Computed values

formula & space group & case & functional & result \\
\hline
tetragonal Cd5TeS4(1110) surface & I-4m2 & top layer Cd5TeS4, then Cd5TeS4 & r2SCAN+rVV10 & calculated gap at face 0.90 eV \\
trigonal Cr2BeSi3(2-1-12) surface & P3112 & - & r2SCAN & work function 4.52 eV \\